Computed values

Crystal  Space group  Theory  Result
RuCoAg2Al6  P3m1  SevenNet-0 (machine-learned potential)  unit cell volume (Z = 1) 161.2 Å³
TaOs  P4/mmm  GGA-PBE  unit cell volume 32.50 Å³; number of formula units Z 1
MnBeF6  Cc  r2SCAN+U  unit cell volume 356.5 Å³; number of formula units Z 4; volume per atom 11.14 Å³
cubic In2ZnS4  Fd-3m  GGA-PBE  unit cell volume 1234 Å³; number of atoms in the cell 56; volume per atom 22.03 Å³
SiSe2  P21/c  SevenNet-0+D3(BJ) (machine-learned potential)  unit cell volume (Z = 8) 630.1 Å³; volume per atom 26.25 Å³
FeB3N4  P-6m2  vdW-DF-cx  unit cell volume (Z = 1) 77.31 Å³; volume per atom 9.664 Å³
NiPtIr2Si4  Pm  GGA-PBE  unit cell volume 114.3 Å³; number of atoms in the cell 8; volume per atom 14.29 Å³
Sn2STe  Pmc21  PET-OMAD-S (machine-learned potential)  unit cell volume (8 atoms) 221.1 Å³
CoRuAl6  R3m  SevenNet-0 (machine-learned potential)  unit cell volume (hexagonal axes, Z = 3) 361.9 Å³
TaCl4  C2/m  revPBE+D3  unit cell volume 480.2 Å³; number of formula units Z 4
GaScN2  P4/mmm  SCAN  unit cell volume 42.24 Å³; number of formula units Z 1
KTl2VCl5  Immm  r2SCAN+U+rVV10  unit cell volume 514.6 Å³; number of atoms in the cell 18; volume per atom 28.59 Å³